Calculated properties

Within PBE, magnesium silicon arsenide (MgSiAs₂) (Pna2₁, No. 33) is found to have a cell volume of 386.8 Å³ and a number of formula units Z of 4.
BaSrMo2O6 (Fm-3m) was studied in PBEsol, where its volume of the unit cell equals 508.1 Å³ and its number of formula units Z equals 4.
Within r2SCAN, BaCaNi2Si2 (P4mm) is found to have a unit cell volume of 139.9 Å³, a number of formula units Z of 1 and a volume per atom of 23.32 Å³.
Mo₂FeCaO₈ (P2, No. 3) was studied in r2SCAN+U, where its volume of the unit cell equals 144.5 Å³ and its number of formula units Z equals 1.